Simulation summary

Crystal  Symmetry  Method  Total magnetic moment per formula unit [μB]
Cu<sub>5</sub>TeS<sub>4</sub>  P1, #1  r2SCAN  0.00
Sr<sub>3</sub>MnBi<sub>2</sub>O  P4/nmm, #129  r2SCAN  0.00